{"formula": "Cd2 Cl6 Hf1", "sg": "P-1", "xc": "HSE06+D3", "calculated band gap [eV]": 2.7}
{"formula": "Cd2ZnS3", "sg": "P3m1", "xc": "GW (G₀W₀@PBE)", "calculated band gap [eV]": 2.2}